Calculated properties

compound, space group, method, occupation n_3d per Cu atom, centroid of the occupied Cu 3d PDOS (E_VBM = 0) [eV], occupation n_2p per O atom, centroid of the occupied O 2p PDOS (E_VBM = 0) [eV]
Sr₃CaCu₂O₆, Cm, r2SCAN+U, 9.3, -4.01, 5.3, -2.19